With r2SCAN+rVV10, we obtain for Bi12SnO19 in #146 a unit-cell volume (hexagonal axes) of 1575 Å³ and a number of formula units Z of 3.

Calculations on MgAl2Se4 in #166 with rev-vdW-DF2 yield a unit-cell volume (hexagonal axes) of 509.5 Å³, a number of atoms in the cell of 21 and a volume per atom of 24.26 Å³.

Calculations on Cu4PbSiS4Se2 in #8 with PET-MAD-S 1.6 (machine-learned potential) yield a unit-cell volume of 488.3 Å³ and a number of atoms in the cell of 24.

Calculations on CsNbBr6 in F-43m with r²SCAN yield a unit-cell volume (32 atoms) of 1267 Å³.

With r²SCAN, we obtain for Hf3SnO8 in #65 a unit-cell volume (Z = 2) of 257.0 Å³.

Calculations on RbTlSbF5 in Cm with r2SCAN+rVV10 yield a unit-cell volume of 284.6 Å³ and a number of formula units Z of 2.

With MACE-MPA-0+D3(BJ) (machine-learned potential), we obtain for barium monoxide in #129 a unit-cell volume (4 atoms) of 87.06 Å³.

With GGA-PBE, we obtain for CrNiPt2Cd2 in #160 (remark: not the ground state) a unit-cell volume (hexagonal axes, 18 atoms) of 353.0 Å³.

With HSE, we obtain for calcium cyanamide in #166 a unit-cell volume (hexagonal axes) of 175.3 Å³, a number of formula units Z of 3 and a volume per atom of 14.61 Å³.

Calculations on SrMn2SiGe in #63 with SevenNet-l3i5 (machine-learned potential) (remark: doubtful: it relaxed to a cell whose proportions differ from the given one's by over 8%) yield a unit-cell volume of 371.5 Å³ and a number of atoms in the cell of 20.

With HSE, we obtain for V5Al in #65 a unit-cell volume of 161.0 Å³, a number of formula units Z of 2 and a volume per atom of 13.42 Å³.

Calculations on CsAl5Sb4Te2 in #119 with r2SCAN+rVV10 yield a unit-cell volume of 759.1 Å³, a number of formula units Z of 2 and a volume per atom of 31.63 Å³.

With rVV10, we obtain for TaVW6S12Se4 in #44 a unit-cell volume (48 atoms) of 930.7 Å³ and a volume per atom of 19.39 Å³.

Calculations on Rb2NaNbF6 in #14 with r²SCAN yield a unit-cell volume (Z = 2) of 324.0 Å³.

Calculations on WZ gallium(III) arsenide with DFT-LDA yield a unit-cell volume of 87.88 Å³ and a number of atoms in the cell of 4.

With r²SCAN, we obtain for Al4C2SeS in I-4 a unit-cell volume of 253.3 Å³ and a number of formula units Z of 2.

With GGA-PBEsol, we obtain for Cu2SnTe3 in #8 a unit-cell volume of 335.6 Å³ and a number of atoms in the cell of 12.

Calculations on Ge2N2O in #36 with MACE-MPA-0+D3(BJ) (machine-learned potential) yield a unit-cell volume (20 atoms) of 275.5 Å³ and a volume per atom of 13.78 Å³.

With GGA-PBEsol, we obtain for OsRuFe2P4 in #6 a unit-cell volume of 96.91 Å³ and a number of formula units Z of 1.

With HSE, we obtain for Cs2KIrH6 in #225 a unit-cell volume (40 atoms) of 696.7 Å³.

Calculations on CuNbO3 in #12 with GGA-PBEsol yield a unit-cell volume (Z = 8) of 551.5 Å³ and a volume per atom of 13.79 Å³.

Calculations on Cd6Se4TeS in #8 with Stillinger-Weber (force field) yield a unit-cell volume of 675.6 Å³, a number of formula units Z of 2 and a volume per atom of 28.15 Å³.

With PET-MAD-S 1.6+D3(BJ) (machine-learned potential), we obtain for CdHgAsBr in #51 a unit-cell volume of 483.0 Å³, a number of formula units Z of 4 and a volume per atom of 30.19 Å³.

Calculations on ZnRh2SiS6 in C2/m with r2SCAN+rVV10 yield a unit-cell volume of 355.4 Å³ and a number of atoms in the cell of 20.